Computed values

1. Zr2Ir2Ge [C2/c]: DFT-r2SCAN imaginary part of the interband dielectric function at 3 eV 18, imaginary part of the interband dielectric function at 5 eV 12
2. ScMnRhPt [F-43m]: HISS lowest zone-centre optic mode frequency (negative when imaginary) 149.3 cm⁻¹
3. Sc2RhSi3 [Cm]: DFT-r2SCAN bare conduction-electron plasma energy Ep 3.52 eV, smallest principal Drude plasma energy ħω_p 3.08 eV, ħω of the lowest plasmon 17.88 eV, −Re(ε)/Im(ε) at a wavelength of 633 nm 0.05, solar absorptance of an opaque sample 42 %, VLT (10 nm film) 23 %
4. AlPd6Fe2 [#69]: DFT-r2SCAN DOS at the Fermi level 0.47 per eV per atom
5. NiNbP2 [#194]: DFT-r2SCAN E_f -0.81 eV atom⁻¹
6. CsAuSe2O8 [#12]: r2SCAN shifted to the HSE06 gap long-wavelength refractive index 1.84, electronic dielectric constant 3.38, 589 nm refractive index 1.89, zero-frequency electronic birefringence Δn(0) 0.219, birefringence Δn at 589 nm 0.260, Abbe number (νd) 21
7. ordered Zn1.5Cd0.5OS [#5]: DFT-r2SCAN mean atomic volume 16.3 Å³ per atom
8. ordered Cs0.5Li0.5FeCl3 [#1]: DFT-HSE06 calculated smallest valence-to-conduction band separation at the same k-point 3.75 eV
9. LiMnVO4 [Cmcm]: DFT-HSE06 calculated band-gap energy 3.53 eV
10. C40 VSi2, +2.4% uniaxial deformation along [11-20]: DFT-HSE06 DOS within ~0.2 eV of EF 0.365 states/eV per atom, elastic strain energy 8.378 meV atom⁻¹, applied uniaxial stress (σ > 0 for tension) 8.833 GPa
11. GeSe2 glass: r2SCAN+rVV10 (remark: a learned potential made the glass; its conductivities tend to be high) minimum thermal conductivity at room temperature (Cahill-Pohl model) 0.26 W/(m K), high-T Cahill-Watson-Pohl minimum thermal conductivity 0.26 W/(m K), compressional wave velocity 2.22 km s⁻¹, shear-wave velocity VS 1.22 km s⁻¹
12. InGaAl2N4 [P-42m], +1.6% biaxial strain in the (110) plane: DFT-r2SCAN elastic strain energy 7.072 meV atom⁻¹, average of the two in-plane principal stresses (tension taken as positive) 6.103 GPa
13. RhSrTlF6 [#74]: DFT-HSE06 calculated band-gap energy 3.05 eV
14. defect stannite In2HgTe4: B3LYP C33 30.9 GPa, C44 15.1 GPa, C66 22.2 GPa; vs lab value: C33 = 44.7 GPa (defect stannite, single crystal, 77 K or room temperature, ultrasonic pulse superposition), C44 = 21.4 GPa (defect stannite, single crystal, 77 K, ultrasonic), C66 = 24.1 GPa (defect stannite, single crystal, 77 K, ultrasonic)
15. LaAu2Hg3 [P6/mmm]: DFT-r2SCAN mean atomic volume 23.4 Å³ per atom
16. alpha-AgGaO2 [R-3m], Si on Ga's site, in equilibrium with the phases into which the crystal would decompose: r2SCAN with HSE06 band edges (remark: further charges may be stable) defect formation energy at the valence band maximum (q = +1) -0.12 eV, defect formation energy at the valence band maximum (q = 0) 1.85 eV